Computed values

cubic LaSe (100) contact on hexagonal Si3N4 (10-10) / r2SCAN+rVV10 with HSE06 band edges (remark: this method failed a lab check: a barrier's change between two metals on one substrate) / n-SBH 3.07 eV / p-SBH 2.72 eV
Ti2SiGe (P2/m, No. 10) / GGA-PBEsol / length of lattice vector a 2.827 Å / b-axis lattice constant 3.763 Å / unit cell dimension c 5.655 Å / mass per unit volume 5.500 g/cm3 / mean NN distance 2.601 Å / β (conventional cell) 99.65 °
ZrVS3Se (P3m1, No. 156) / r2SCAN+rVV10 / net magnetic moment μ 0.17 μ_B/atom
CuAuF5 (C2/c, No. 15) / r2SCAN+rVV10 (remark: elastically unstable) / mass per unit volume 6.48 g/cm3
GdBi2O4Cl (P4/mmm, No. 123) / r²SCAN / per-atom electron population of the occupied Bi(6p) states 1.4 / Bi 6p-band center vs. VBM (occupied states) -3.34 eV / per-atom electron population of the occupied O(2p) states 5.0 / O 2p-band center vs. VBM (occupied states) -2.21 eV / per-atom electron population of the occupied Cl(3p) states 5.6 / Cl 3p-band center vs. VBM (occupied states) -1.92 eV
Ag2CdSiS4 (I-42m) / r²SCAN / electron effective mass m* 0.21 m0
(130)-oriented Mn4CuAl4Ge surface (P4/m, No. 83) / r²SCAN / WF 4.54 eV
CuGeAsSe (R3m, No. 160) / vdW-DF2 / DOS near EF (about ±0.2 eV) 0.157 states/eV per atom / mean Fermi velocity ⟨vF⟩ 3.996 10⁵ m/s
BaCuAl (P213, No. 198) / r²SCAN / shear modulus 19.5 GPa / Young's modulus 50.6 GPa / lateral contraction ratio ν 0.30 / mass per unit volume 4.73 g/cm3 / modulus of hydrostatic compression 42.4 GPa / AU 0.02
TiV2Cu (P4mm, No. 99) / r²SCAN / Bader partial charge averaged over Ti sites 0.98 e / Bader partial charge averaged over V sites 0.05 e / Bader partial charge averaged over Cu sites -1.09 e
Li2TlCrBr6 (R3) / r2SCAN+U+rVV10 / electron DOS effective mass 2.5 m0 / conduction-band effective DOS at 300 K 9.9e+19 cm⁻³ / splitting between the lowest CB and the next like-spin CB 0.12 eV / separation between the spin-up and spin-down conduction band minima 1.56 eV / effective mass of holes 3.1 m0 / m*_DOS,h 6.8 m0
fluorite-type PbF2 / optB88-vdW / c33 107 GPa / c44 20.6 GPa / c66 20.6 GPa [experimental value: C44 24.54 GPa (fluorite, single crystal)]
Li8N2Te (I41md, No. 109) / r²SCAN / energy separation between the two highest valence bands 0.00 eV
In3Al4As7 (R3m, No. 160) / HSE / calculated direct gap Eg,dir 1.469 eV
RbFeMo2O8 (P-3m1, No. 164) / r2SCAN+D3 (remark: D3 may have made this false; in its own antiferromagnetic order) / net magnetic moment μ 0.00 μ_B/atom
Ru2Cu3 (I4/mmm, No. 139) / rev-vdW-DF2 / calculated energy gap 0.00 eV
Sr2AgSi (P21/m, No. 11) / r²SCAN / calculated energy gap 0.00 eV
Ca5RhPd4 (P4/mmm, No. 123) / r²SCAN / C11 96.4 GPa / C12 47.4 GPa / C13 54.6 GPa / C33 76.8 GPa / C44 28.2 GPa / C66 31.5 GPa
LaTi2AlC (P4/mmm, No. 123) / GGA-PBEsol / lowest optical phonon frequency at Γ (imaginary shown as negative) -158.3 cm^-1
C2H6Zn (P21/c, No. 14) / r2SCAN+D3(BJ)-ATM+SOC / mean atomic volume 9.4 Å^3/atom
HgPtCl6 (C2/m, No. 12), +3% uniaxial strain along [001] / RS-DDH / calculated energy gap 3.16 eV
Mg6MnVO8 (P4/mmm), at 300 K / r2SCAN+U / phonon frequency at which cumulative κ_lat reaches 50% of the total 97 cm^-1 / phonon frequency at which cumulative κ_lat reaches 90% of the total 296 cm^-1
HgGaAsS (R3m, No. 160) / PET-MAD-S 1.6 (machine-learned potential) / lowest optical phonon frequency at Γ (imaginary shown as negative) 33.77 cm^-1 / isotropic average of the lattice thermal conductivity tensor at 300 K 3.284 W m⁻¹ K⁻¹ / in-plane (⊥ c) lattice thermal conductivity at 300 K 3.729 W m⁻¹ K⁻¹ / c-axis lattice thermal conductivity at 300 K 2.395 W m⁻¹ K⁻¹ / orientation-averaged phonon thermal conductivity at 300 K for isotopically pure material 3.309 W m⁻¹ K⁻¹
KLiO (Pnma, No. 62) / HSE / calculated energy gap 4.19 eV
SnSe2/GeS bilayer / HSE06 with r2SCAN's spin-orbit shift / calculated energy gap of GeS 2.38 eV / calculated energy gap of SnSe2 1.45 eV
CaZnAs (C2/m, No. 12), electron transport / r2SCAN+SOC (remark: The undoped crystal's own electrons and holes change the coefficient by 10 μV/K or more up to 10¹⁸ per cm³ at 600 K and up to 10¹⁹ at 900 K, and the second set's often at heavier doping and lower temperature too. Those values hang on the gap, and on giving electrons and holes the same relaxation time. r2SCAN usually makes a gap too narrow. HSE06 gives these bands a gap of 0.77 eV) / highest power factor normalised by the relaxation time at 300 K 16 ×10¹⁰ W/(m K² s) / highest power factor normalised by the relaxation time at 600 K 45 ×10¹⁰ W/(m K² s) / highest power factor normalised by the relaxation time at 900 K 76 ×10¹⁰ W/(m K² s)
LaAm3N4 (Cmmm) / r²SCAN / Bader partial charge averaged over La sites 1.72 e / Bader partial charge averaged over Am sites 1.65 e / Bader partial charge averaged over N sites -1.67 e
Zr2Ru (P4/mmm, No. 123) / r²SCAN / net magnetic moment μ 0.00 μ_B/atom
TaPt2 (Immm, No. 71) / vdW-DF-cx / DOS near EF (about ±0.2 eV) 0.527 states/eV per atom / mean Fermi velocity ⟨vF⟩ 6.017 10⁵ m/s
Pt3SeS3Te2 (P3m1, No. 156), +2.4% biaxial strain in the (0001) plane, other dimensions held / DFT-LDA / DOS near EF (about ±0.2 eV) 0.399 states/eV per atom
Hf2Zr2TiSe10 (R3m, No. 160) / r²SCAN / formation energy -1.12 eV atom⁻¹
chalcopyrite MgSiP2 (I-42d) / r²SCAN / net magnetic moment μ 0.00 μ_B/atom